DFT results

Ba8AgAu2N [Cmmm] / r2SCAN / principal component of the electric field gradient at the silver site: 2.99 ×10²¹ V/m² / Ag-site field-gradient asymmetry parameter: 0.39 / principal component of the electric field gradient at the nitrogen site: 0.60 ×10²¹ V/m² / N-site field-gradient asymmetry parameter: 0.78 / modulus of the nitrogen nuclear quadrupole coupling e²Qq/h: 0.298 MHz / highest nuclear quadrupole resonance frequency of nitrogen: 0.281 MHz
B₂FLi₆O₆Rb [Pnma] / r²SCAN shifted to the HSE06 gap / refractive index n$_{a}$ at 589 nm: 1.56 / index of refraction along b at a wavelength of 589 nm: 1.51 / refractive index for 589 nm light polarised parallel to the c-axis: 1.54
RbTh$_{2}$P$_{3}$O$_{12}$ [C2/c] / r2SCAN / avg. Bader charge (Rb): 0.90 e / avg. Bader charge (Th): 2.95 e / avg. Bader charge (P): 3.87 e / avg. Bader charge (O): -1.54 e
Pd$_{6}$Fe$_{3}$Cr [P2$_{1}$/m] / r2SCAN / mean atomic volume: 14.3 Å³/atom
cubic zirconium oxide sulfide, S 2p3/2 / HSE06 / core-level binding energy referenced to the VBM: 159.36 eV
W5Fe [P4/mmm] / PBEsol / elastic constant C$_{13}$: 211.0 GPa / elastic constant C$_{33}$: 473.4 GPa / elastic constant C$_{44}$: 117.0 GPa / highest spin moment of any atom: 2.017 Bohr magnetons / Poisson's ratio (Voigt–Reuss–Hill average): 0.312 / polycrystalline longitudinal elastic wave velocity v$_{l}$: 5.122 km s⁻¹
PdMg$_{3}$ [Cmcm] / r2SCAN / ratio of absorption cross-section to particle volume for a small sphere suspended in water at wavelengths of 400 to 700 nm: 16 μm²/μm³ / ratio of absorption cross-section to particle volume for a small sphere suspended in water at wavelengths of 700 to 1350 nm: 2.7 μm²/μm³
NiMnSi [Pnma] / r2SCAN / orbital-resolved DOS at E$_{F}$ for Mn 3d (eV⁻¹ per Mn atom): 0.33 / orbital-resolved DOS at E$_{F}$ for Ni 3d (eV⁻¹ per Ni atom): 0.17 / orbital-resolved DOS at E$_{F}$ for Si 3p (eV⁻¹ per Si atom): 0.15
USrBa$_{2}$As$_{4}$ [P2/m] / r²SCAN+rVV10 / formation energy: -1.18 eV/atom
NH$_{4}$Au(SCN)$_{2}$ [C2/c] / r²SCAN+rVV10 / Au 5d orbital occupancy per atom: 9.6 / DOS-weighted average of E − E$_{VBM}$ over occupied Au 5d states: -3.06 eV / C 2p orbital occupancy per atom: 2.2 / DOS-weighted average of E − E$_{VBM}$ over occupied C 2p states: -4.81 eV / N 2p orbital occupancy per atom: 3.8 / DOS-weighted average of E − E$_{VBM}$ over occupied N 2p states: -5.75 eV
VSn$_{2}$F$_{6}$ [C2/c] / r²SCAN with spin–orbit coupling / V orbital magnetic moment (spin quantization axis along b): -0.028 Bohr magnetons
HfZnN$_{2}$ [P3m1], Si$_{N}$ defect (6-fold site), 1/18 substitution / PBEsol / substitutional energy: 4.31 eV
tetragonal BaTiO$_{3}$(100) on top of tetragonal BiOI(001) / r²SCAN+rVV10 / separation work: 0.416 J m-2 / shortest nearest-neighbor distance across the interface: 3.15 angstrom / interface dipole potential: 0.842 eV
CrZrSi [P4/nmm] / r2SCAN / avg. Bader charge (Zr): 1.37 e / avg. Bader charge (Cr): 0.36 e / avg. Bader charge (Si): -1.73 e
FeSrSbO$_{6}$ [P312], (10$\bar{1}$1) slab / r2SCAN / γ$_{surf}$: 0.84 J m-2
ScP/AlAs(001) metal-semiconductor junction / r2SCAN / interfacial energy per unit area (γ$_{int}$): 0.98 J m-2
TiMnFr$_{2}$S$_{4}$ [Fddd] / HSE06 / calculated electronic band gap: 2.31 eV
Ru$_{3}$NbSi$_{4}$ [R3] / r2SCAN / mean atomic volume: 13.7 Å³/atom
PtFe$_{2}$Mn [R$\bar{3}$m] / optB88-vdW (remark: not the ground state) / density of states within about 0.2 eV of the Fermi energy: 0.849 states/eV per atom / mean carrier speed at the Fermi energy: 3.277 10⁵ m/s / spin polarization near the Fermi level: -23.85 % / highest spin moment of any atom: 3.119 Bohr magnetons
AlMnAg$_{2}$S$_{4}$ [I$\bar{4}$] / r2SCAN / formation energy: -0.72 eV/atom
Al$_{2}$B$_{2}$SbAs$_{3}$ [Cm] / r2SCAN / density of states within about 0.2 eV of the Fermi energy: 0.055 states/eV per atom
InHg$_{2}$Y$_{3}$ [P4/mmm] / r2SCAN / density of states within about 0.4 eV of the Fermi energy: 0.716 states/eV per atom / largest normal-mode wavenumber at the simulation cell's Brillouin-zone center: 170.8 cm-1
Au$_{7}$Pd$_{2}$ [P$\bar{3}$1m] / r2SCAN (remark: metallic, and in good metals electrons carry most of the heat) / Pugh's ductility index (B/G): 5.55 / longitudinal sound velocity v$_{L}$: 3.39 km s⁻¹ / v$_{t}$: 1.29 km s⁻¹ / mean sound velocity v$_{m}$: 1.47 km s⁻¹ / Debye temperature T$_{D}$: 170 K / minimum phonon thermal conductivity: 0.51 W/(m K)
WNi3Ga2 [P4/mmm] / HSE06 / lowest ω$_{opt}$(Γ) (< 0 if imaginary): 97.21 cm-1